Crystal; Symmetry; Theory; Field gradient Vzz (Mg) [×10²¹ V/m²]; Field gradient Vzz (Sn) [×10²¹ V/m²]; Field gradient's asymmetry (Sn)
Mg2In8Sn; P4/mmm; DFT (r2SCAN); 0.01; 3.50; 0.00